First-principles data

Q: What does DFT-r2SCAN give for TaNi4Al3 (R-3m, No. 166)?
A: The percentage of the positive CTE contribution offset by negative-Grüneisen modes at 300 K (r2SCAN) is 0.00 % and the mean linear thermal expansion coefficient at 300 K within the full quasi-harmonic approximation (r2SCAN) is 11.2 ×10⁻⁶ K⁻¹.

Task: estimate the DFT-r2SCAN result for MgRu2P (Cmcm).
Answer: percentage of the positive CTE contribution offset by negative-Grüneisen modes at 300 K (r2SCAN) 0.00 %, mean linear thermal expansion coefficient at 300 K within the full quasi-harmonic approximation (r2SCAN) 9.0 ×10⁻⁶ K⁻¹ and adiabatic temperature change with pressure dT_ad/dP (300 K, r2SCAN) 2.99 K/GPa

Q: What does DFT-r2SCAN give for Mg2VRh5B2 (P4/mbm)?
A: The percentage of the positive CTE contribution offset by negative-Grüneisen modes at 300 K (r2SCAN) is 0.00 %, the mean linear thermal expansion coefficient at 300 K within the full quasi-harmonic approximation (r2SCAN) is 9.4 ×10⁻⁶ K⁻¹ and the thermal stress σ_th per kelvin on Si (α from r2SCAN) is 2.27 MPa/K.